Calculated properties

At the PBEsol+U level, F12 Mn1 Sb2 (space group P1̄) (remark: without LO-TO splitting) shows a highest phonon wavenumber at q = 0 (without LO–TO splitting) of 681 1/cm.
According to DFT-r2SCAN, Aurivillius-phase strontium bismuth tantalate (space group Cmc2₁) (remark: without LO-TO splitting) has a highest phonon wavenumber at q = 0 (without LO–TO splitting) of 922 1/cm.
According to r²SCAN+rVV10, C₅H₅N₂NaO₄ (space group P1̄) (remark: without LO-TO splitting) has a highest phonon wavenumber at q = 0 (without LO–TO splitting) of 3612 1/cm.
At the DFT-PBEsol level, Al5 Co1 La1 (space group P4/mmm) (at a pressure of 3 GPa) (remark: without LO-TO splitting) shows a highest phonon wavenumber at q = 0 (without LO–TO splitting) of 388 1/cm.
At the DFT-PBEsol level, Au9 Cu1 Zn2 (space group Cmmm) (remark: without LO-TO splitting) shows a highest phonon wavenumber at q = 0 (without LO–TO splitting) of 188 1/cm.